Formula & Symmetry & System & expt. & Method & Remark & Result \\
\hline
Ba3Mn2MoO9 & P-3m1 & - & - & r²SCAN+U & - & resistivity–mean free path product along the worst axis 457 ×10⁻¹⁶ Ω m²; degree of spin polarization of the current 100 % \\
YGe2TaO8 & I-4m2 & - & - & r²SCAN & - & convex hull distance ΔE_hull 100 meV per atom; E_coh per atom 6.14 eV atom⁻¹; crystallographic density Dx 6.34 g/cm³; formation energy E_f calculated with spin–orbit coupling (SOC) -2.588 eV atom⁻¹ \\
Zr3Bi2As & Cmcm & at the lattice parameters of Zr3Bi2Sb & - & r²SCAN & - & electronic density of states near the Fermi level (within about 0.4 eV) 0.556 states/eV per atom; modulus of rigidity (Hill average) 50.82 GPa; polycrystalline Young's modulus (Hill) 124.8 GPa; νH 0.228; polycrystalline P-wave velocity 4.105 km/s; aggregate shear-wave velocity VS 2.437 km/s \\
Pd2Te3 & R-3c & - & - & r²SCAN+rVV10 & - & ε2^inter(3 eV) 7.2; ε2^inter(5 eV) 4.4 \\
BeS & P42/mnm & - & BeS (zincblende, F-43m): formation enthalpy = -56 kcal/mol (298.15 K, solution calorimetry) & r²SCAN & - & ΔEf -1.16 eV atom⁻¹ \\
ScPtPdIn & F-43m & biaxially strained by -2.4% in the (111) plane & - & r²SCAN+SOC & - & average volume per atom 17.0 Å3/atom \\
Y4CSe2 & Cmmm & - & - & PET-OMAD-S (machine-learned potential) & - & average volume per atom 24.4 Å3/atom \\
BaNdInO4 & P21/c & 300 K & - & r²SCAN & - & median mean free path Λ of thermal energy carriers 34 nm; median group velocity vg of the heat carriers 2.5 km/s; median lifetime of heat-carrying phonons 11 ps \\
NbRhSi(012) surface & Pnma & - & - & r²SCAN & - & work function φ 4.34 eV \\
InNbO4 & P2/c & - & - & r²SCANh & - & calculated smallest valence-to-conduction band separation at the same k-point 4.79 eV; calculated E_gap with SO coupling 4.67 eV; crystallographic density Dx 6.28 g/cm³; energy above the lowest-energy combination of other phases -59 meV per atom \\
SrZn2O3 & Immm & point defect Cl(O), growth environment most conducive to this defect, lattice site 2c (0.5, 0.5, 0) & - & r²SCAN with HSE06 band edges & further charges may be stable & defect formation energy of the 0 charge state for EF at the valence band edge 2.81 eV \\
Sr4SbAs & P4/mmm & - & - & r²SCAN+rVV10 & - & mean Bader charge on strontium atoms 1.26 e; mean Bader charge on antimony atoms -2.54 e; mean Bader charge on arsenic atoms -2.48 e \\
YTl2BiS4 & P2/m & - & - & GGA-PBEsol & - & directionally averaged hole effective mass (harmonic mean) 0.391 m_0; modulus of rigidity (Hill average) 26.44 GPa; polycrystalline Young's modulus (Hill) 67.38 GPa; νH 0.274; polycrystalline P-wave velocity 3.549 km/s; aggregate shear-wave velocity VS 1.979 km/s \\
C17H16BrNO & P21 & - & - & HSE & - & calculated smallest valence-to-conduction band separation at the same k-point 3.47 eV; calculated E_gap with SO coupling 3.47 eV \\
LaO glass (atomic ratio La:O = 40:60) & - & point defect F(i) & - & HSE & this method missed its lab check; a learned potential made the glass & σ[ε_vert(0→-1) − E_VBM] over sites 0.20 eV \\
β-calcium orthosilicate & - & - & - & HSE & - & calculated smallest valence-to-conduction band separation at the same k-point 6.64 eV \\
Pt3Cd & Pm-3m & - & - & r²SCAN & - & elastic constant C11 259 GPa; elastic constant C12 187 GPa; elastic constant C44 73.8 GPa \\
Nb2Pd3Pt3 & C222 & - & - & GGA-PBEsol & - & average volume per atom 15.2 Å3/atom \\
LiAg2NbSe4 & P-42m & - & - & r²SCAN+rVV10 shifted to the HSE06 gap & - & calculated absorption onset relative to the band gap 0.62 eV; direct absorption onset at α = 10 μm⁻¹ 3.12 eV; α_dir(589 nm) 0.00 per μm; photovoltaic efficiency limit of a 0.5 μm film from direct optical transitions 8.9 % \\
Zn2SiGeP4 & Pm & superlattice, 1/1 stacking & - & r²SCAN & - & crystallographic density Dx 3.771 g/cm³; mean nearest-neighbor separation 2.265 angstrom; cell parameter a 6.587 angstrom; b lattice parameter 3.811 angstrom; c-axis length 6.616 angstrom; interaxial angle β in the conventional cell 109.6 degrees \\
LaGaAl & P-6m2 & - & - & r²SCAN & - & phonon-limited in-plane resistivity ρab at room temperature 36.16 uOhm cm; e-ph resistivity at room temperature (I ∥ c) 66.31 uOhm cm; e-ph coupling constant 0.526; electron mean free path at room temperature 4.668 nm \\
Y2PdGa2 & C2/m & - & - & GGA-PBEsol & - & electronic density of states near the Fermi level (within about 0.2 eV) 0.726 states/eV per atom; modulus of rigidity (Hill average) 36.96 GPa; polycrystalline Young's modulus (Hill) 97.36 GPa; νH 0.317; polycrystalline P-wave velocity 4.519 km/s; aggregate shear-wave velocity VS 2.338 km/s \\
Cd4BeSe5 & I-4 & point defect Vac(Cd) & - & r²SCAN+rVV10 with HSE06 band edges & further charges may be stable & (2+/0) charge transition level above the VBM 0.32 eV; (2+/0) charge transition level below the CBM 1.65 eV; (-/2-) charge transition level above the VBM 0.99 eV; (-/2-) charge transition level below the CBM 0.98 eV \\
NaSr3TaO6 & R-3c & at 300 K & - & r²SCAN & - & phonon thermal conductivity in the a direction inside one 100 nm grain 2.9 W/mK; b-axis lattice thermal conductivity of a single 100 nm grain 2.9 W/mK; lattice thermal conductivity along the c axis within a single 100 nm grain 3.3 W/mK \\